Simulation summary

formula; symmetry; method; modulus of elasticity in shear [GPa]; Young's modulus E [GPa]
BiMg₃Sb; P3m1; r²SCAN+rVV10; 19; 51
Al₂Au₂Ce; P4/nmm; r²SCAN; 41; 108